DFT results

## P42/nmc ZrO2(100) on Pca21 HfO2(110), fit 2
r2SCAN+rVV10 with HSE06 band edges results
valence offset (film less substrate): -0.162 eV
conduction offset (film less substrate): -0.510 eV

## cubic GaAs(100) with a cubic Cu3NbS4(100) overlayer, lattice match 2
r2SCAN+rVV10 with HSE06 band edges results
valence offset (film less substrate): -1.91 eV
conduction offset (film less substrate): -0.635 eV